r²SCAN run on trigonal SrCoO6Br (P312) finished: lowest optical phonon at the zone centre (negative if imaginary) = 126.5 cm⁻¹